According to r²SCAN+rVV10, an indium-on-tin substitution (In_Sn) in tetragonal TlSn₂I₅ [No. 140] has a RT luminescence bandwidth of 0.40 eV and a HR factor of the defect of 49.8.